First-principles data

SevenNet-l3i5 (machine-learned potential) gives RbTlI2 in R-3m a unit-cell volume (hexagonal axes, Z = 3) of 581.3 Å³ and a volume per atom of 48.44 Å³. LDA gives In in P6_3/mmc, no. 194 a volume of the unit cell (2 atoms) of 49.66 Å³ and a volume per atom of 24.83 Å³. r2SCAN gives CuZnAlSe3 in C222_1, no. 20 a conventional cell volume (Z = 4) of 527.5 Å³. r2SCAN+rVV10 gives cubic PbZrO3 in Pm-3m, no. 221 a cell volume of 71.40 Å³ and a number of atoms in the cell of 5. PET-MAD-S 1.6 (machine-learned potential) gives Cd2SeTe in P-4m2, no. 115 a cell volume V of 128.0 Å³, a number of formula units Z of 1 and a volume per atom of 32.01 Å³. rVV10 predicts that CI2Se4 in Pna2_1, no. 33 (remark: doubtful: it relaxed to a cell whose proportions differ from the given one's by over 8%) has a unit cell volume of 844.3 Å³ and a number of formula units Z of 4. HSEsol gives K2TiTeS2 in Cmcm a unit cell volume (24 atoms) of 673.7 Å³. r2SCAN predicts that V12Sn3Si in Pmmm, no. 47 has a volume of the unit cell of 234.9 Å³ and a number of atoms in the cell of 16. PBE+D3(BJ) gives Mo4S3 in R-3m a cell volume (hexagonal axes, Z = 3) of 319.3 Å³ and a volume per atom of 15.21 Å³. HSE06 predicts that Mg2Y in Fd-3m, no. 227 has a unit cell volume (24 atoms) of 628.4 Å³ and a volume per atom of 26.18 Å³. MACE-MPA-0 (machine-learned potential) gives Zn2Al3 in C2/m, no. 12 a cell volume (10 atoms) of 161.4 Å³ and a volume per atom of 16.14 Å³. r2SCAN gives La8NiIn3 in P63mc a unit cell volume of 749.0 Å³ and a number of formula units Z of 2.